Simulation summary

1. lutetium oxide chloride (R-3m, No. 166): HSE06+D3 cell volume V (hexagonal axes) 320.2 Å³, number of atoms in the cell 18
2. Mg3Si2Te6 (P-31c, No. 163): r2SCAN+rVV10 cell volume V (Z = 2) 631.6 Å³
3. Co4VTi3 (P4/mmm, No. 123): PBEsol cell volume V (8 atoms) 99.76 Å³
4. Nb4Ti5Al2Li4O25 (P1, No. 1): HSEsol cell volume V (Z = 1) 451.2 Å³
5. ZnK2Cl2F2 (I4/mmm, No. 139): r2SCAN cell volume V 274.7 Å³, number of atoms in the cell 14
6. HfNb2Si6 (C222): MS1 cell volume V (18 atoms) 269.1 Å³
7. tin(IV) oxide (Pbca, No. 61): TPSS cell volume V 313.8 Å³, number of formula units Z 8, volume per atom 13.07 Å³
8. CdMgSn2Pb2Se6 (C2, No. 5): PBEsol cell volume V (24 atoms) 610.8 Å³, volume per atom 25.45 Å³
9. Ag2Mg2Sr2Si3Ge (C2, No. 5): HSE03 cell volume V (20 atoms) 429.4 Å³, volume per atom 21.47 Å³
10. In2MgCa (Fm-3m, No. 225): HSE06 cell volume V (16 atoms) 408.8 Å³, volume per atom 25.55 Å³
11. AuTaHf (P4/nmm, No. 129): PBEsol cell volume V (6 atoms) 110.4 Å³
12. C6H3I2NSe3 (P-1): rVV10 cell volume V 539.1 Å³, number of formula units Z 2, volume per atom 17.97 Å³
13. InCs2Sb2 (Pnma, No. 62): r2SCAN+rVV10 cell volume V 1769 Å³, number of formula units Z 8
14. GaSiAsO5 (P21, No. 4): r2SCAN+rVV10 cell volume V (Z = 4) 418.6 Å³, volume per atom 13.08 Å³
15. SnC3 (P-4m2, No. 115): PBE cell volume V 41.63 Å³, number of atoms in the cell 4
16. Heusler ScCu2Ga (Fm-3m): PET-OMAD-S (machine-learned potential) cell volume V 226.9 Å³, number of formula units Z 4, volume per atom 14.18 Å³